Calculations on CrIrAl2 (Fm-3m) with DFT-r2SCAN yield a reflectivity for light of wavelength 450 nm of 38 %, a reflectivity for light of wavelength 550 nm of 38 %, a reflectivity for light of wavelength 633 nm of 40 % and a reflectivity for light of wavelength 650 nm of 41 %.
With DFT-r2SCAN, we obtain for tetragonal CaLa2GaO (P4/mmm) a reflectivity for light of wavelength 450 nm of 48 %, a reflectivity for light of wavelength 550 nm of 52 %, a reflectivity for light of wavelength 633 nm of 56 % and a reflectivity for light of wavelength 650 nm of 56 %.
Calculations on tetragonal TiPd12Al3 (P4/mmm) with DFT-r2SCAN yield a reflectivity for light of wavelength 450 nm of 59 %, a reflectivity for light of wavelength 550 nm of 66 %, a reflectivity for light of wavelength 633 nm of 65 % and a reflectivity for light of wavelength 650 nm of 64 %.
With DFT-r2SCAN, we obtain for tetragonal Hf2PdAl2 (P4/mbm) a reflectivity for light of wavelength 450 nm of 52 %, a reflectivity for light of wavelength 550 nm of 51 %, a reflectivity for light of wavelength 633 nm of 52 % and a reflectivity for light of wavelength 650 nm of 53 %.